Crystal & Symmetry & Theory & Optical dielectric constant (real part, 633 nm) & Optical dielectric constant (imaginary part, 633 nm) \\
\hline
Cu₆TiZn₅ & Cmmm & r²SCAN & -9.4 & 35 \\
SnTaV & I4mm & r²SCAN & 5.6 & 25 \\
Al₅Fe₂Hf & I4/mmm & r²SCAN & 3.1 & 25 \\
Al₃Mg₂Zn₂ & C2/m & r²SCAN & -24 & 34 \\
CuNiRh₄ & P4/mmm & r²SCAN & -24 & 28 \\
Cu₃Ni & Pnma & r²SCAN & -13 & 20 \\
AgLaZn₂ & Cmcm & r²SCAN & -9.4 & 22 \\
GeSeU & I4/mmm & r²SCAN & 3.8 & 12 \\
CuSc₃Te₂Y₃ & P6̄2m & r²SCAN & 1.2 & 14 \\
CN₂O₃Y₆ & C2/m & r²SCAN & -0.15 & 0.72 \\
AuCa₄Cu & C2/c & r²SCAN & -8.9 & 8.3 \\
Ag₂In₃La₃Rh & P6̄2m & r²SCAN & -1.4 & 19 \\